Within r2SCAN, beryllium titanium nitride (Be3Ti7N9) in P3m1 is found to have a density of 4.83 g/cm³, a cohesive energy of 6.30 eV/atom and a states at Fermi level of 0.348 per eV per atom.
Pt4Se3Cl2 in P-3m1 was studied in r2SCAN+rVV10, where its density equals 9.93 g/cm³, its energy above competing phases equals 37 meV/atom, its cohesive energy equals 4.34 eV/atom and its states at Fermi level equals 0.13 per eV per atom.